compound	symmetry	case	method	remark	result
trigonal Cl6Ni2Pb	P-31m	-	MACE-MPA-0 (machine-learned potential)	-	elastic constant C44 19.69 GPa; isotropic Poisson ratio (VRH) 0.313; aggregate compressional wave velocity VP 3.940 km s⁻¹; transverse elastic wave velocity in the polycrystal 2.055 km s⁻¹; ΘD (elastic) 236.9 K
Ca5Pt2	C2/c	(100) surface, ending in Ca over Pt	r2SCAN	-	outward shift δz of outer Ca atoms with respect to mid-slab -0.10 Å
K3SnGe2Br9	P-3m1	-	r²SCAN+rVV10	-	mean atomic volume 34.2 A^3/atom
hexagonal GeLaRh	P6_3/mmc	(11-20) surface, 8.5 Å thick layer	r2SCAN	-	electronic density of states near the Fermi level (within about 0.2 eV) 0.588 states/eV per atom
monoclinic SSe2Zr	P2_1/m	-	r²SCAN+rVV10	-	vib. free energy (50 K) 33 meV per atom; vib. free energy (100 K) 29 meV per atom; vib. free energy (200 K) 10 meV per atom; vib. free energy (298 K) -20 meV per atom; vib. free energy (600 K) -153 meV per atom; vib. free energy (1000 K) -388 meV per atom
HP1-silicon(IV) sulfide	P2_1/c	+2.4% strain applied along the [010] axis	HSE06+BSE	-	binding energy of the lowest zero-momentum exciton 0.762 eV; optical gap (lowest bright exciton) 4.021 eV; RI at 589 nm (incl. excitons) 2.315
tetragonal Ga3MoTi4	I4/mmm	-	r2SCAN	-	shear modulus 50.6 GPa; Young's modulus 136 GPa; lateral contraction ratio ν 0.34; ρ 6.63 g/cm³; bulk modulus of elasticity 143 GPa; universal anisotropy 4.5
monoclinic ZrO2	P21/c	interstitial Ru	HSE06	further charges may be stable	(0/+) thermodynamic transition level above the valence band edge 3.77 eV; (0/+) thermodynamic transition level below the conduction band edge 1.49 eV; (2−/0) thermodynamic transition level above the valence band edge 4.64 eV; (2−/0) thermodynamic transition level below the conduction band edge 0.61 eV
monoclinic Ni6Pt2V	C2/m	-	r2SCAN	-	magnetization 0.37 T; Fermi-level spin polarization -41 %
tetragonal AgBaIn2Ir	P4/mmm	-	r2SCAN	-	density of electronic states at εF 0.34 per eV per atom
tetragonal AgCLa2Ru	P4/mmm	-	r2SCAN	-	color coordinate L* 79; CIELAB red-green coordinate a* 0.00; b* (CIELAB color) 12; chroma (C*ab) 12
monoclinic Ac2ScSe6Tl3	C2/m	-	r²SCAN+rVV10	-	formation energy relative to the convex hull 51 meV per atom; atomization energy per atom 4.48 eV atom⁻¹; ρ 7.07 g/cm³; DFT+SOC formation energy -1.510 eV atom⁻¹
hexagonal molybdenum disulfide (0001) on top of cubic thallium chloride (110), fit 3	-	-	r²SCAN+rVV10	-	separation work 0.355 J/m2; shortest nearest-neighbor distance across the interface 3.48 Å; potential step due to the interface dipole -0.132 eV
platinum(001)/TiO2-ended barium titanate (001) (cubic perovskite type) interface	-	-	r²SCAN+rVV10 with HSE06 band edges	-	barrier height ΦBn 0.41 eV
rhombohedral CN2OZr6	R3	-	r2SCAN	-	reflectivity at 450 nm 39 %; reflectivity at 550 nm 40 %; reflectivity at 633 nm 46 %; reflectivity at 650 nm 46 %
triclinic Al2Ni13	P-1	-	r2SCAN	-	maximum ρλ over the transport axes 10.9 ×10⁻¹⁶ Ω m²; spin polarization of the current 74 %
tetragonal CuHf3Zn2	P4/mmm	-	r2SCAN	-	magnetization M 0.12 Bohr magnetons per atom
triclinic Li4MnNb2O12W	P1	-	HSE06	-	calculated E_gap with SO coupling 3.20 eV
tetragonal BeGeNa2Se4	I-4	-	r2SCAN	-	closest Be–Se contact distance 2.24 Å; closest Ge–Se contact distance 2.37 Å; closest Na–Se contact distance 2.88 Å
CuPtS2	Pmna	-	r2SCAN	-	reflectivity at 450 nm 30 %; reflectivity at 550 nm 39 %; reflectivity at 633 nm 35 %; reflectivity at 650 nm 34 %
cubic CrMn4Ta	F-43m	-	r2SCAN	-	D(EF) with spin-orbit interaction 0.62 per eV per atom; atomisation energy per atom including spin-orbit effects 3.88 eV atom⁻¹
Pa-3 RuS2(100) on Fm-3m CaS(100)	-	-	r²SCAN+rVV10	-	separation work 1.08 J/m2; shortest nearest-neighbor distance across the interface 2.69 Å; potential step due to the interface dipole 1.44 eV
monoclinic La3O12Ta2Y2	Cm	-	WC	doubtful: a missing or small moment may come from starting with too little spin, or none	electronic density of states near the Fermi level (within about 0.4 eV) 0.105 states/eV per atom
orthorhombic Ca2N3V	Cmc2_1	-	r²SCAN+SOC	-	VB spin splitting 8 meV; spin splitting of the conduction band 6 meV; conduction band spin splitting parameter αc 0.05 eV Å